lithium gallium telluride LiGaTe2 (Pna21) by HSE06 hybrid DFT => calculated bandgap 2.42 eV; vs measured: LiGaTe2 (chalcopyrite, I-42d): band gap 2.31 eV
Zr4In2BO (P-3m1) by vdW-DF3-opt2 => calculated bandgap 0.00 eV
rubidium lanthanum thallium bromide RbLaTl2Br6 (R3) by GW (G₀W₀@HSE06) => calculated bandgap 6.10 eV
PrAgZn (Imm2) by r2SCAN meta-GGA (remark: 4f levels left out) => calculated bandgap 0.00 eV
CsKP (P-3m1) by HSE06 hybrid DFT => calculated bandgap 0.00 eV
tin zirconium oxide SnZrO3 (Amm2), biaxially strained by -0.5% in the (010) plane by DD-r2SCANH => calculated bandgap 3.33 eV
Y-Mg compound Y3Mg (Pm-3m), at the lattice parameters of Y3Al by HSE06 hybrid DFT => calculated bandgap 0.00 eV
Ag2ZnSiTe4 (I-4) by GW (G₀W₀@r2SCAN) => calculated bandgap 1.68 eV
LiScRhSb (F-43m) by AM05 => calculated bandgap 0.96 eV
Nb2Ir2GeSi (Pm) by HSE06 hybrid DFT => calculated bandgap 1.20 eV
Y0.5La0.5OF (P4/nmm), substitutionally disordered alloy by HSE06 hybrid DFT => calculated bandgap 6.27 eV
lithium vanadium fluoride LiVF3 (R3c) by r2SCAN+U => calculated bandgap 2.69 eV
titanium tantalum silicide TiTa2Si2 (P4/mbm) by r2SCAN meta-GGA => calculated bandgap 0.00 eV
Hf-Rh-Co-Al compound Hf3RhCo2Al3 (P-62m) by rev-vdW-DF2 => calculated bandgap 0.00 eV
vanadium niobium nitride V2Nb3N5 (P-6m2), at the lattice parameters of Ta2Nb3N5 by mBEEF => calculated bandgap 0.00 eV
Ba3LaO4 (C2/m), -4.5% biaxial strain in the (001) plane, other dimensions held by HISS => calculated bandgap 0.00 eV
chromium oxide Cr5O9 (P-1) by HSE06 hybrid DFT => calculated bandgap 0.00 eV
ZnV3O(PO4)3 (P21/m) by HSE06 hybrid DFT => calculated bandgap 2.56 eV
tin tantalum germanide SnTaGe2 (Pmc21) by AM05 => calculated bandgap 0.00 eV
titanium chromium phosphide TiCrP8 (C2) by PBEsol+DMFT => calculated bandgap 0.00 eV
YB2C (Pmma) by mBEEF => calculated bandgap 0.00 eV
Cu3Te4Cl4 (Fddd) by optB86b-vdW => calculated bandgap 0.00 eV
mercury zinc selenide Hg2ZnSe3 (Cc) by HSE06 hybrid DFT => calculated bandgap 0.53 eV
MgV2O2(BO3) (Pbam) by HSE06 hybrid DFT => calculated bandgap 1.25 eV